Within DFT-r2SCAN, tetragonal HfTa10O25 in P-4m2, No. 115 is found to have a unit cell volume of 490.0 Å³ and a number of formula units Z of 1. tetragonal Ca2InBi4 in I4/mmm, No. 139 was studied in r²SCAN+rVV10, where its unit cell volume equals 442.1 Å³, its number of formula units Z equals 2 and its volume per atom equals 31.58 Å³. Within DFT-r2SCAN, tetragonal LiTiPtGa in P4_2/mmc, No. 131 is found to have a unit cell volume of 115.6 Å³ and a number of atoms in the cell of 8. Within r²SCAN+rVV10, monoclinic MgHSe in C2/m, No. 12 is found to have a unit cell volume of 262.3 Å³, a number of formula units Z of 4 and a volume per atom of 21.86 Å³. orthorhombic CuPTe3 in Cmc2_1, No. 36 was studied in DFT (LDA), where its unit cell volume (Z = 4) equals 515.8 Å³ and its volume per atom equals 25.79 Å³. Within SevenNet-0 (machine-learned potential), orthorhombic Ti6CrGa5 in Immm, No. 71 is found to have a unit cell volume of 375.1 Å³ and a number of formula units Z of 2. orthorhombic MoZn5 in Cmmm, No. 65 was studied in DFT-PBEsol, where its unit cell volume equals 166.1 Å³ and its number of atoms in the cell equals 12. TiAu3 in I4/mmm was studied in DFT-r2SCAN, where its unit cell volume (8 atoms) equals 136.2 Å³. Within r²SCANh, rhombohedral Ga12Al4P15N in R3m, No. 160 is found to have a unit cell volume (hexagonal axes) of 1875 Å³ and a number of atoms in the cell of 96. Within DFT-HSE06, monoclinic Pt2Ga3 in C2/m, No. 12 is found to have a unit cell volume (Z = 2) of 163.8 Å³. cubic KAg2AlF6 in Fm-3m, No. 225 was studied in vdW-DF-C09, where its unit cell volume equals 580.7 Å³, its number of formula units Z equals 4 and its volume per atom equals 14.52 Å³. Within SevenNet-0 (machine-learned potential), titanite-type CaGe2O5 in C2/c is found to have a unit cell volume of 379.4 Å³, a number of atoms in the cell of 32 and a volume per atom of 11.86 Å³. triclinic C4H6Cl10Sn4 in P-1, No. 2 was studied in rVV10, where its unit cell volume equals 486.6 Å³ and its number of atoms in the cell equals 24. tetragonal TiNbN2 in P4/mmm, No. 123 was studied in PET-MAD-S 1.6 (machine-learned potential), where its unit cell volume equals 40.76 Å³ and its number of atoms in the cell equals 4. tetragonal Zr2Pd2Cu2GaAl in P-4m2, No. 115 was studied in DFT-PBEsol, where its unit cell volume equals 123.9 Å³ and its number of formula units Z equals 1. trigonal BiTeF in P3m1, No. 156 was studied in r²SCAN+D3(BJ), where its unit cell volume (Z = 1) equals 74.55 Å³.